Tl2TeCl6 (space group R-3, no. 148)
functional: r2SCAN+rVV10
D_calc: 4.95 g/cm3
energy above the convex hull of competing phases: -46 meV atom⁻¹
cohesive energy: 2.71 eV per atom

Fr2ThI4Br2 (space group I4/mmm)
functional: r2SCAN+rVV10
D_calc: 5.50 g/cm3
energy above the convex hull of competing phases: 4 meV atom⁻¹

LaPt intermetallic (space group Cmcm, no. 63)
functional: r2SCAN
D_calc: 10.96 g/cm3
energy above the convex hull of competing phases: -78 meV atom⁻¹
cohesive energy: 6.08 eV per atom
density of states at the Fermi energy: 0.74 per eV per atom

M'-yttrium tantalate (space group P2/c, no. 13)
functional: r2SCAN
D_calc: 7.53 g/cm3
energy above the convex hull of competing phases: -67 meV atom⁻¹
cohesive energy: 7.47 eV per atom
experiment: YTaO4 (M' monoclinic, P2/c): density 7.55 g/cm³ (lightly doped phosphor)

Ca2TeSe (space group P4/nmm)
functional: r2SCAN+rVV10
D_calc: 4.11 g/cm3
energy above the convex hull of competing phases: 31 meV atom⁻¹
cohesive energy: 4.51 eV per atom

HgIn2Te2 (mercury indium telluride) (space group R-3m, no. 166)
functional: r2SCAN+rVV10
D_calc: 6.17 g/cm3
cohesive energy: 2.46 eV per atom

Na2Ca3V2F12 (space group Cm)
functional: r2SCAN+U
D_calc: 3.15 g/cm3

LiSrH3 (space group P-3m1)
functional: r2SCAN
D_calc: 2.96 g/cm3
energy above the convex hull of competing phases: 7 meV atom⁻¹
cohesive energy: 2.68 eV per atom
experiment: LiSrH3 (perovskite, Pm-3m): density 2.877 g/cm³ (X-ray powder diffraction)

KNa2BeF5 (potassium sodium beryllium fluoride) (space group I4/mcm, no. 140)
functional: r2SCAN
D_calc: 2.87 g/cm3
energy above the convex hull of competing phases: 26 meV atom⁻¹
cohesive energy: 4.43 eV per atom

Li2ZnGa2 intermetallic (space group R-3m, no. 166)
functional: r2SCAN
D_calc: 4.83 g/cm3
cohesive energy: 2.27 eV per atom
density of states at the Fermi energy: 0.26 per eV per atom

iron sesquioxide (space group P-31c, no. 163)
functional: r2SCAN+U
D_calc: 5.21 g/cm3
energy above the convex hull of competing phases: 38 meV atom⁻¹
experiment: Fe2O3 (α (hematite), R-3c): density 5.26 g/cm³

ZnAl2Ir2O7 (space group R3m)
functional: r2SCAN
D_calc: 8.30 g/cm3
energy above the convex hull of competing phases: 148 meV atom⁻¹
cohesive energy: 5.46 eV per atom

α-cesium tetraiodocadmate
functional: r2SCAN+rVV10
D_calc: 4.43 g/cm3
energy above the convex hull of competing phases: -5 meV atom⁻¹
cohesive energy: 2.59 eV per atom

Cs2CuScI6 (cesium copper scandium iodide) (space group Fm-3m, no. 225)
functional: r2SCAN+rVV10
D_calc: 4.98 g/cm3
cohesive energy: 3.16 eV per atom

BiCuS2 (bismuth copper sulfide) (space group Pnma, no. 62)
functional: r2SCAN+D4
D_calc: 6.46 g/cm3
energy above the convex hull of competing phases: -4 meV atom⁻¹
experiment: density 6.38 g/cm³ (emplectite, 298 K, specific gravity)

CsPb7 intermetallic (space group R-3m, no. 166)
functional: PBEsol
D_calc: 9.24 g/cm3
density of states at the Fermi energy: 0.52 per eV per atom